Computed values

| formula | space group | theory | result |
|---|---|---|---|
| Co5RhIr4 | P-1 | r²SCAN | mean Bader charge (Co) 0.47 e; mean Bader charge (Rh) -0.27 e; mean Bader charge (Ir) -0.52 e |
| CdP2O6 | P212121 | r²SCAN | mean Bader charge (Cd) 1.48 e; mean Bader charge (P) 3.89 e; mean Bader charge (O) -1.54 e |
| K2ScTe3O12 | R-3m | r²SCAN | mean Bader charge (K) 0.92 e; mean Bader charge (Sc) 2.16 e; mean Bader charge (Te) 3.51 e; mean Bader charge (O) -1.21 e |
| SrScMg4 | F-43m | r²SCAN | mean Bader charge (Sr) 1.16 e; mean Bader charge (Sc) 0.83 e |
| MgIn2CrF6 | I4/mmm | r2SCAN+U | mean Bader charge (Mg) 1.80 e; mean Bader charge (In) 0.94 e; mean Bader charge (Cr) 1.62 e; mean Bader charge (F) -0.88 e |
| SrAu2Si | Cmcm | r²SCAN | mean Bader charge (Sr) 1.42 e; mean Bader charge (Au) -0.93 e; mean Bader charge (Si) 0.43 e |
| Li8Nd7Ge10 | Cmmm | r²SCAN | mean Bader charge (Li) 0.83 e; mean Bader charge (Nd) 1.42 e; mean Bader charge (Ge) -1.66 e |
| TaRhS4 | Pmn21 | r2SCAN+rVV10 | mean Bader charge (Rh) 0.49 e; mean Bader charge (Ta) 2.12 e; mean Bader charge (S) -0.65 e |